monoclinic Li2Sr3CaY2Mg10N12 [No. 12] was studied in r²SCAN+U ΔSCF, scaled to measurement, where its lowest Ce³⁺ 4f–5d absorption energy equals 1.64 eV.